Simulation summary

Calculations on Fe1 Re1 in C2/m, monoclinic (in the MnFe lattice) with PBEsol+DMFT yield an electronic specific heat coefficient C_el/T of 4.246 mJ/(mol K²).